Calculated properties

| Compound | Symmetry | Theory | Result |
|---|---|---|---|
| tetragonal NbSiC2 | #115 | DFT (PBEsol) | θD from elastic constants 417.4 K |
| rhombohedral Ca2Y2P3 | #166 | r²SCAN+rVV10 | formation energy -1.49 eV/atom |